Calculations on P1 Ru4 Si1 (space group Pmc2₁) with r²SCAN yield a unit cell volume (12 atoms) of 158.4 Å³.
Calculations on the tungsten molybdenum oxide WMoO₆ (space group R3) with r²SCAN+U yield a conventional cell volume (hexagonal axes, 24 atoms) of 321.8 Å³.